| crystal | symmetry | case | functional | remark | result |
|---|---|---|---|---|---|
| Zn2Hg4Se5Te | P3m1 | under biaxial strain of +1% in the (10-10) plane | r2SCAN meta-GGA | - | lattice constant c 21.57 Å; ρ 7.092 g/cm^3; average nearest-neighbor distance 2.597 Å; minimum distance from Te to its nearest neighbors 2.670 Å; longest Te–neighbour distance in the first coordination sphere 2.794 Å; out-of-plane strain normal to (10-10) -1.146 % |
| Ba2NiHg | R3m | - | r2SCAN meta-GGA | doubtful: two programs disagree under PBEsol | lattice constant c 25.40 Å |